DFT results

r2SCAN run on Ag1 Ca3 In3 Si2 (P-62m, No. 189) finished: energy above the ground-state hull = 50 meV per atom, atomisation energy per atom = 3.34 eV/atom, DOS at EF = 0.18 per eV per atom, Sommerfeld constant without mass enhancement = 3.87 mJ/(mol K²), density ρ = 4.98 g/cm³